With DFT (r2SCAN), we obtain for V₃S in I4̄2m a mean Bader charge (V) of 0.57 e and a mean Bader charge (S) of -1.70 e.
Calculations on Ti₅MoRu₄ in P4/mmm with MACE-MPA-0 (machine-learned potential) (remark: without LO-TO splitting) yield a highest zone-center phonon of 338 cm-1.
With r2SCAN+rVV10, we obtain for Ca2PdSb2 in C2/m a field gradient Vzz (Pd) of 2.97 ×10²¹ V/m², a field gradient's asymmetry (Pd) of 0.77, a quadrupole coupling size (Pd) of 47.5 MHz and a highest NQR line (Pd) of 13.0 MHz.
With r2SCAN+rVV10, we obtain for K₆Cl₅F in C2/m a formation energy of -2.4 eV/atom.